Computed values

r²SCAN predicts that Ca3Ni6Pd2Pt (space group R-3m, No. 166) has a maximum ρλ over the transport axes of 22.3 ×10⁻¹⁶ Ω m² and a degree of spin polarization of the current of 17 %.